Simulation summary

Within PET-MAD-S 1.6+D3(BJ) (machine-learned potential), a sheet of AgBSe2 (P-1) (2 layers) is found to have a cleavage energy of 0.24 J/m². Si3GeN4O2 (P1, No. 1) was studied in HSE06+BSE, where its refractive index at 589 nm with excitons equals 1.956. A (01-1) slab of TlSnS3 (P-1, No. 2) was studied in DFT-r2SCAN, where its surface energy equals 0.12 J/m². Na5PuO5 (C2/m, No. 12) was studied in DFT-r2SCAN, where its sizes of spin moments (with spin-orbit coupling, Pu) equals 2.57 μB. KLu5S8 (C2/m) was studied in r2SCAN + spin-orbit coupling, where its valence split off energy equals 0.10 eV, its valence spin splitting equals 0.00 meV, its valence spin splitting coefficient α equals 0.00 eV Å, its conduction spin splitting equals 0.00 meV and its conduction spin splitting coefficient α equals 0.00 eV Å. A Te-site vacancy (V(Te)) in CaTe2O5 (P21/c, No. 14) (site 4e at 0.26 0.68 0.22) was studied in r2SCAN with HSE06 band edges, where its unpaired electrons (charge -4) equals 0.00. HfMn3 (P3m1, No. 156) was studied in DFT-r2SCAN, where its nearest neighbours (Mn–Mn) equals 2.49 Å and its nearest neighbours (Hf–Mn) equals 2.94 Å. Within HSE03, MgZn5S2Se4 (Cm, No. 8) (-1.5% uniaxial strain along [001]) is found to have a calculated band gap of 2.59 eV. Within DFT-r2SCAN, Ti3TeO8 (P1, No. 1) is found to have a bulk over shear modulus of 0.62, a longitudinal sound speed of 2.98 km/s, a transverse sound speed of 2.13 km/s, a mean sound speed of 2.31 km/s, a Debye temperature of 261 K and a minimum lattice thermal conductivity of 0.58 W/(m K). Within DFT-r2SCAN, In2O3 (Pnma, No. 62) is found to have a mean electron mass of 0.15 electron masses. When In2O3 (cubic, Ia-3) is measured, the electron mass is 0.3 m_e. Ni substituting for Pd in B2 MnPd (Pm-3m) (1 in 16) was studied in DFT-r2SCAN, where its density of states within about 0.4 eV of the Fermi level equals 0.480 states/eV per atom, its net spin moment of the cell equals 0.000 μB and its largest spin moment on one atom equals 4.271 μB. Within DFT-PBEsol, Zn2Cd3S3Te2 (C2) is found to have a mean electron mass of 0.10 electron masses. Within PET-OMat-S (machine-learned potential), BeGeN2 (I-42d) is found to have a lowest optical phonon at the zone centre (negative if imaginary) of 250.1 cm⁻¹, a mean lattice thermal conductivity at 300 K of 67.99 W/(m K), a lattice thermal conductivity across the c axis at 300 K of 66.28 W/(m K), a lattice thermal conductivity along the c axis at 300 K of 71.41 W/(m K) and a mean lattice thermal conductivity at 300 K with a single isotope of each element of 82.30 W/(m K). Within r2SCAN with HSE06 band edges, a Li substitutional on Mg (Li(Mg)) in Mg3ZnO4 (Pmmm, No. 47) (site 1a at 0 0 0, in the growth that favours it most) (remark: further charges may be stable) is found to have a formation energy with Fermi level at valence band top (charge 0) of 1.10 eV and a formation energy with Fermi level at valence band top (charge -1) of 1.89 eV. Within DFT-r2SCAN, Sr2Zn4InGe3 (P-4m2) is found to have an energy of formation of -0.42 eV per atom. A (100) slab of Sr4SnSe5 (I4, No. 79) (a half layer of SnSe termination above SrSe, from the bulk band edges) was studied in r2SCAN+rVV10, where its surface ionization energy equals 4.42 eV. Within DFT-r2SCAN, CaIn2F8 (C2/m, No. 12) is found to have a bulk modulus of 68 GPa. Ag2BeSiO4 (Pca21) was studied in DFT-r2SCAN, where its electrons per atom (filled shells, Ag 4d) equals 9.9, its band centre from the valence band top (filled shells, Ag 4d) equals -2.04 eV, its electrons per atom (filled shells, Si 3p) equals 1.0, its band centre from the valence band top (filled shells, Si 3p) equals -5.35 eV, its electrons per atom (filled shells, O 2p) equals 5.1 and its band centre from the valence band top (filled shells, O 2p) equals -3.71 eV. Ta3W2Ru (P4/mmm) was studied in DFT-r2SCAN, where its mean Bader charge (Ta) equals 0.89 e, its mean Bader charge (W) equals -0.72 e and its mean Bader charge (Ru) equals -1.22 e. Within r2SCAN with HSE06 band edges, Sn on Bi's site in Bi2O2(SO4) (C2/c) is found to have a transition level above valence band (+1/-1) of 2.27 eV and a transition level below conduction band (+1/-1) of 1.76 eV. Within DFT-r2SCAN, CsAuF6 (R-3m, No. 166) (+0.5% biaxial strain in the (0001) plane) is found to have a lowest optical phonon at the zone centre (negative if imaginary) of -39.77 cm⁻¹. A (112) slab of CoIr (I41/amd, No. 141) (CoIr termination above CoIr) was studied in DFT-r2SCAN, where its moment within spheres of topmost atoms (Co) equals 2.08 μB. CHAgO2 (Pccn) was studied in r2SCAN+rVV10, where its volume equals 11.4 Å³ per atom. Ta2Mo3 (P4/mmm, No. 123) was studied in DFT-r2SCAN, where its plasma frequency equals 7.21 eV, its rms Fermi velocity equals 8.33 ×10⁵ m/s, its resistivity times mean free path equals 8.38 ×10⁻¹⁶ Ω m², its lowest plasma frequency equals 6.74 eV, its highest plasma frequency equals 7.43 eV and its resistivity times mean free path along best axis equals 7.85 ×10⁻¹⁶ Ω m².